First-principles data

linear response in r²SCAN run on Ba4Pt3Si (barium platinum silicide) (Amm2) finished: electron-phonon mass enhancement parameter λ at the r2SCAN level = 0.57
linear response in r²SCAN run on carrollite (copper cobalt sulfide) finished: electron-phonon mass enhancement parameter λ at the r2SCAN level = 0.53